## Ca2Ni2Zn (space group Immm, #71)
r2SCAN meta-GGA results
bulk resistivity times mean free path along the axis where the product is largest: 17.6 ×10⁻¹⁶ Ω m²